First-principles data

When monoclinic double perovskite Sr2CrSbO6 (space group C2/m) is calculated with r2SCAN+U, the unit cell volume is 245.0 Å³, the number of atoms in the cell is 20 and the volume per atom is 12.25 Å³. When antifluorite K2Te is calculated with PET-OMAD-S (machine-learned potential), the volume of the unit cell (12 atoms) is 530.0 Å³. We ran HSE06 on Fr3HF2 (space group P-3m1) and found that its cell volume V (Z = 1) is 188.4 Å³ and its volume per atom is 31.40 Å³. When Sc6MnAs2 (space group P-62m) is calculated with PBEsol, the cell volume (9 atoms) is 172.6 Å³. We ran PBEsol on Cd2Zn3STe4 (space group R3m) and found that its cell volume (hexagonal axes) is 855.9 Å³ and its number of formula units Z is 3. When PdInSn (space group P4_2/mmc) is calculated with PBEsol, the cell volume V (Z = 2) is 130.9 Å³ and the volume per atom is 21.81 Å³. We ran r2SCAN on InAlBAs3 (space group Pmn2_1) and found that its unit cell volume is 253.2 Å³ and its number of formula units Z is 2. When CsFePuCl6 (space group C2) is calculated with r2SCAN+U+rVV10, the unit-cell volume (Z = 2) is 607.7 Å³ and the volume per atom is 33.76 Å³. We ran vdW-DF3-opt2 on TbPO4 (space group I41/amd) and found that its cell volume (24 atoms) is 290.6 Å³ and its volume per atom is 12.11 Å³. We ran PET-OMat-S (machine-learned potential) on CoAsS (space group Pca2_1) and found that its unit cell volume (Z = 4) is 173.9 Å³ and its volume per atom is 14.49 Å³. When Mg2HfTiO6 (space group P4/mmm) is calculated with MACE-MPA-0 (machine-learned potential), the unit cell volume is 125.7 Å³ and the number of atoms in the cell is 10. We ran PBE on AgAl (space group P6_3/mmc) and found that its unit cell volume (4 atoms) is 68.04 Å³ and its volume per atom is 17.01 Å³. When AlB5P6 (space group Amm2) is calculated with GFN1-xTB (tight binding), the unit cell volume is 422.2 Å³ and the number of formula units Z is 2. We ran r2SCAN on La2Ir2Si (space group C2/c) and found that its unit cell volume is 434.6 Å³ and its number of atoms in the cell is 20. We ran optB86b-vdW on SrMgH2F2 (space group Cmc2_1) and found that its cell volume is 314.6 Å³ and its number of formula units Z is 4. When ZnSnCl6 (space group P3) is calculated with PBEsol, the unit cell volume (Z = 3) is 577.1 Å³ and the volume per atom is 24.05 Å³. We ran HSE06 on Sc2SbS (space group R-3m) and found that its cell volume V (hexagonal axes, Z = 3) is 252.8 Å³. When SnGe5C2 (space group Cmm2) is calculated with HSE06, the unit cell volume is 288.3 Å³, the number of atoms in the cell is 16 and the volume per atom is 18.02 Å³. When WZ GaAs is calculated with r2SCAN, the cell volume is 91.00 Å³ and the number of atoms in the cell is 4. We ran LDA on TiSiS4 (space group P-4m2) and found that its conventional cell volume is 123.4 Å³, its number of formula units Z is 1 and its volume per atom is 20.56 Å³. We ran r2SCAN on HfTiGeO6 (space group P2_1/c) and found that its volume of the conventional unit cell is 365.8 Å³ and its number of atoms in the cell is 36. We ran SevenNet-0 (machine-learned potential) on CsGaSe3 (space group P2_1/c) and found that its unit-cell volume (20 atoms) is 708.3 Å³. When Fe3Pd (space group P2/m) is calculated with PBEsol, the unit cell volume is 49.77 Å³ and the number of formula units Z is 1. We ran r2SCAN+D3(BJ) on Ti2Sn2SSe7 (space group Cm) and found that its unit cell volume (24 atoms) is 572.8 Å³.